Q: What does r²SCAN give for MgZn3S2Te2 [R3m]?
A: The min. optical phonon freq. at Γ (imag. as negative) is 31.36 cm^-1, the average κ_L at 300 K is 5.855 W/mK, the κ_L perpendicular to c at 300 K is 6.536 W/mK and the Tr(κ_L)/3 at 300 K with zero isotopic mass variance is 6.034 W/mK.

Q: What does GGA-PBEsol give for Sr2Sb2O2S3 [C2/m, #12] ((001) biaxial strain, ε = +1.2%)?
A: The min. optical phonon freq. at Γ (imag. as negative) is -37.22 cm^-1.